Simulation summary

| Formula | Symmetry | Case | Functional | Remark | Result |
|---|---|---|---|---|---|
| Mg3VO4 | Cmmm | at 600 K | r2SCAN+U | - | cubic-to-harmonic force ratio in percent at classical thermal displacements 19; percent of heat-carrying phonon scattering due to four-phonon processes 14; off-diagonal contribution to lattice thermal conductivity in percent 5 |
| Y7Ir16AsO48 | Cm | - | DFT-HSE06 | - | theoretical energy gap 0.50 eV |
| ScTa2Al4 | I4/mmm | - | DFT-r2SCAN | - | electrical resistivity at 300 K 19.6 μΩ·cm |
| Fe4Al4Ge | P4/m | double counting: fixed, bands: pbesol, kelvin: 600 | PBEsol+DMFT at 600 K with a fixed double counting | - | magnetic-ion character at the poorer band edge in DMFT, set to 0 if gapless or if a wide band determines the gap 0.00 % |
| La2Bi2TeSe | P4mm | - | r2SCAN+rVV10 | - | unscreened Drude plasma frequency ħω_p 4.46 eV; lowest principal unscreened plasma frequency 0.46 eV; lowest plasmon energy 14.64 eV; solar absorptance at zero transmittance 48 %; daylight transmittance of a 10 nm film 53 %; bandwidth of hyperbolic dispersion 1.44 eV |
| Pb2Ge3 | R-3m | - | DFT (LDA) | - | formation enthalpy 0.23 eV/atom |
| Zr2Nb2C3 | R-3m | - | MACE-MPA-0 (machine-learned potential) | without LO-TO splitting | maximum zone-center phonon frequency (no LO-TO splitting) 621 1/cm |
| Tm6UO12 | R-3 | interstitial O, in the growth environment that most promotes this defect | r2SCAN with HSE06 band edges | - | E_form (EF at midgap) 1.85 eV |
| Au7P10I | P-31m | - | HSE06 with spin–orbit coupling | - | undoped electrical conductivity over relaxation time at 600 K 0.0029 ×10¹⁸ per Ω m s; undoped electrical conductivity over relaxation time at 900 K 0.069 ×10¹⁸ per Ω m s |
| La3Co7Ni2 | R-3m | - | DFT-r2SCAN | - | orbital-resolved DOS at EF for La 5d (eV⁻¹ per La atom) 0.18; orbital-resolved DOS at EF for La 4f (eV⁻¹ per La atom) 0.038; orbital-resolved DOS at EF for Co 3d (eV⁻¹ per Co atom) 0.30; orbital-resolved DOS at EF for Ni 3d (eV⁻¹ per Ni atom) 0.19 |
| LaAgZnAl2 | I-4m2 | - | DFT-r2SCAN | - | interband part of Im ε(ω) at a photon energy of 0.5 eV 35; interband part of Im ε(ω) at a photon energy of 0.75 eV 25; interband part of Im ε(ω) at a photon energy of 1 eV 21; interband part of Im ε(ω) at a photon energy of 1.25 eV 16; interband part of Im ε(ω) at a photon energy of 1.5 eV 17; interband part of Im ε(ω) at a photon energy of 2 eV 19 |
| NaAuF4 | I4/mcm | for T = 300 K | DFT-r2SCAN | - | median mean free path of heat-carrying phonons 8.7 nm; thermal-conductivity-weighted median phonon group velocity 1.7 km s⁻¹; median lifetime of heat-carrying phonons 4.8 ps |
| TiN(001) on top of Mo2N(001) | - | - | r2SCAN+rVV10 | - | separation work 2.17 J m⁻²; work of adhesion (capped at twice the metal surface energy) 2.17 J m⁻²; interlayer distance at the interface 2.40 angstrom |
| SrS3 | P-421m | for T = 300 K | DFT-r2SCAN | - | ω at 50% κph accumulation 50 1/cm; ω at 90% κph accumulation 111 1/cm |
| LaNiRh2B | P4/mmm | - | DFT-r2SCAN | - | unscreened Drude plasma frequency ħω_p 2.87 eV; lowest principal unscreened plasma frequency 2.25 eV; lowest plasmon energy 13.61 eV; solar absorptance at zero transmittance 48 %; daylight transmittance of a 10 nm film 19 %; bandwidth of hyperbolic dispersion 0.00 eV |
| Mn3Sb | P63/mmc | double counting: fixed, bands: r2scan, kelvin: 600 | r2SCAN+DMFT at 600 K with a fixed double counting | - | change in resistivity ρ on lowering the assumed scattering rate from Γ to Γ/10 1 %; DMFT-calculated S²/ρ in the PM phase at 600 K 0.0 μW/(cm K²); paramagnetic DMFT electronic thermal conductivity at 600 K 6.9 W m-1 K-1 |